At the DFT (r2SCAN) level, Ta$_2$CuTe$_4$ (Pm) shows an absorption cross section per unit volume of a small sphere in water from 400 to 700 nm of 9.4 μm²/μm³ and an absorption cross section per unit volume of a small sphere in water from 700 to 1350 nm of 7.5 μm²/μm³.
According to r2SCAN+rVV10, Pr$_9$Sb$_5$O$_5$ (P4/n) has an absorption cross section per unit volume of a small sphere in water from 400 to 700 nm of 11 μm²/μm³ and an absorption cross section per unit volume of a small sphere in water from 700 to 1350 nm of 4.3 μm²/μm³.
At the DFT (r2SCAN) level, AlRu$_2$Ge (P4/mmm) shows an absorption cross section per unit volume of a small sphere in water from 400 to 700 nm of 12 μm²/μm³ and an absorption cross section per unit volume of a small sphere in water from 700 to 1350 nm of 14 μm²/μm³.
According to DFT (r2SCAN), Ga$_2$PtRhLa (P4/nmm) has an absorption cross section per unit volume of a small sphere in water from 400 to 700 nm of 20 μm²/μm³ and an absorption cross section per unit volume of a small sphere in water from 700 to 1350 nm of 6.4 μm²/μm³.